Calculated properties

| compound | symmetry | theory | remark | ΔH_mix relative to In4Se3 (Pnnm) and In4S3 (Pnnm) [meV per atom] |
|---|---|---|---|---|
| In8SeS5 | P2/m | PBEsol | doubtful: it includes the strain energy of another functional's geometry | 1.839 |